DFT results

With r²SCAN, we obtain for the Nb-Ni-Ru compound NbNiRu (Amm2, no. 38) an average Bader charge of Nb of 1.21 e, an average Bader charge of Ni of -0.45 e and an average Bader charge of Ru of -0.76 e. Calculations on barium europium protactinium oxide (Ba3EuPa2O9) (C2, no. 5) with r²SCAN yield an average Bader charge of Ba of 1.57 e, an average Bader charge of Eu of 1.68 e, an average Bader charge of Pa of 2.86 e and an average Bader charge of O of -1.35 e. With r²SCAN, we obtain for the Ba-Ag-Sn compound BaAg4Sn (F-43m, no. 216) an average Bader charge of Ba of 1.21 e, an average Bader charge of Ag of -0.21 e and an average Bader charge of Sn of -0.37 e. With r2SCAN+rVV10, we obtain for RbTaH2Cl8 (P-1, no. 2) an average Bader charge of Rb of 0.90 e, an average Bader charge of Ta of 2.63 e, an average Bader charge of H of 0.37 e and an average Bader charge of Cl of -0.53 e. Calculations on Ti2Mn2RhIrGe2 (P-4m2, no. 115) with r²SCAN yield an average Bader charge of Ti of 1.40 e, an average Bader charge of Mn of -0.02 e, an average Bader charge of Rh of -1.14 e, an average Bader charge of Ir of -1.53 e and an average Bader charge of Ge of -0.04 e. Calculations on Sr3Mn2GaO9 (P-3m1) with r2SCAN+U yield an average Bader charge of Sr of 1.63 e, an average Bader charge of Mn of 2.02 e, an average Bader charge of Ga of 2.05 e and an average Bader charge of O of -1.22 e. Calculations on the Sr-Zn-Al compound Sr2ZnAl2 (Immm, no. 71) with r²SCAN yield an average Bader charge of Sr of 1.24 e, an average Bader charge of Zn of -1.31 e and an average Bader charge of Al of -0.58 e. With r²SCAN, we obtain for hafnium indium antimonide (Hf6In5Sb) (Cmmm, no. 65) an average Bader charge of Hf of 0.82 e, an average Bader charge of In of -0.75 e and an average Bader charge of Sb of -1.17 e. With r²SCAN, we obtain for Rb3K2IrO6 (C2/m) an average Bader charge of Rb of 0.83 e, an average Bader charge of K of 0.83 e, an average Bader charge of Ir of 2.38 e and an average Bader charge of O of -1.09 e. Calculations on the La-Ni-Sn compound La6Ni3Sn14 (Pmm2, no. 25) with r²SCAN yield an average Bader charge of La of 1.39 e, an average Bader charge of Ni of -0.58 e and an average Bader charge of Sn of -0.47 e. With r2SCAN+rVV10, we obtain for lanthanum gallium selenide (LaGaSe2) (P2_1/m, no. 11) an average Bader charge of La of 1.75 e, an average Bader charge of Ga of 0.44 e and an average Bader charge of Se of -1.10 e. With r2SCAN+rVV10, we obtain for KSnCl3 (Pnma) an average Bader charge of K of 0.87 e, an average Bader charge of Sn of 1.28 e and an average Bader charge of Cl of -0.72 e.